Simulation summary

CdMg3Sn2O8 [Imm2] was studied in PET-OMat-S (machine-learned potential), where its cell volume equals 353.6 Å³ and its number of formula units Z equals 2.
Cd2HfPbO6 [I4/m] was studied in SevenNet-0 (machine-learned potential), where its volume of the unit cell equals 273.4 Å³ and its number of atoms in the cell equals 20.
YLuInF7 [Amm2] was studied in DFT-PBEsol, where its unit cell volume (20 atoms) equals 331.5 Å³.
Within PET-MAD-S 1.6 (machine-learned potential), ordered Hf0.5Ti0.5O2 [I-4m2] is found to have a unit cell volume (12 atoms) of 152.5 Å³ and a volume per atom of 12.71 Å³.
SiZr2TiO8 [C2/m] was studied in DFT-PBEsol, where its unit cell volume equals 260.6 Å³, its number of formula units Z equals 2 and its volume per atom equals 10.86 Å³.
ZrCuSiAs-type LaZnAsO [P4/nmm] was studied in hybrid DFT (HSE06), where its unit cell volume equals 153.0 Å³ and its number of formula units Z equals 2.
Within SevenNet-l3i5 (machine-learned potential), Mn3Co [Cmmm] is found to have a unit-cell volume of 87.53 Å³ and a number of formula units Z of 2.
Within DFT (r2SCAN), MgCd3S4 [R3m] is found to have a unit cell volume (hexagonal axes) of 592.8 Å³ and a number of formula units Z of 3.
Y3Sc2InN6 [P2/m] was studied in DFT (r2SCAN), where its volume of the unit cell (12 atoms) equals 160.4 Å³.
Within SevenNet-l3i5 (machine-learned potential), Sr6AlFeO2 [Fm-3m] is found to have a volume of the unit cell (40 atoms) of 1134 Å³.
Within DFT-PBEsol, HgV2S4 [Fd-3m] is found to have a unit cell volume (56 atoms) of 1069 Å³.
P2Se [C2/m] was studied in DFT (LDA) (remark: doubtful: it relaxed to a cell whose proportions differ from the given one's by over 8%), where its unit cell volume equals 250.6 Å³, its number of atoms in the cell equals 12 and its volume per atom equals 20.88 Å³.
LiCaSb [P63/mmc] was studied in DFT (r2SCAN), where its volume of the unit cell equals 148.6 Å³, its number of formula units Z equals 2 and its volume per atom equals 24.76 Å³.
TaRuAgCu [Pmmm] was studied in DFT (r2SCAN), where its cell volume (4 atoms) equals 59.44 Å³.
Within DFT-PBEsol, KMgAs [P4/nmm] is found to have a unit cell volume of 157.9 Å³ and a number of formula units Z of 2.
Within MACE-MPA-0 (machine-learned potential), Nb4Co4Ga2BiSb [I-4] is found to have a unit-cell volume (Z = 2) of 408.2 Å³ and a volume per atom of 17.01 Å³.
Within DFT (LDA), GaAlP2 [P3m1] is found to have a unit cell volume (4 atoms) of 79.48 Å³.
BiSbSeBr [R-3m] was studied in r2SCAN+rVV10, where its volume of the conventional unit cell (hexagonal axes, Z = 6) equals 779.8 Å³ and its volume per atom equals 32.49 Å³.
Within PET-OMat-S (machine-learned potential), TiTa2NiAl8 [Pmm2] is found to have a unit cell volume (Z = 1) of 185.5 Å³.
Within DFT-PBEsol, LaGaOSeS [P21/m] is found to have a volume of the conventional unit cell of 376.9 Å³ and a number of atoms in the cell of 20.
Cs3NaTe [Pm-3m] was studied in SOGGA, where its cell volume V equals 386.9 Å³, its number of atoms in the cell equals 5 and its volume per atom equals 77.38 Å³.
La4BiO4I [Cmmm] was studied in DFT-PBE, where its unit cell volume equals 467.4 Å³ and its number of atoms in the cell equals 20.
Within DFT (r2SCAN), Ba5Pt2Ag [I4/mcm] is found to have a unit-cell volume of 1178 Å³ and a number of atoms in the cell of 32.
Within DFT (r2SCAN), NbV4Si3 [I4/mcm] is found to have a volume of the unit cell (Z = 4) of 434.8 Å³.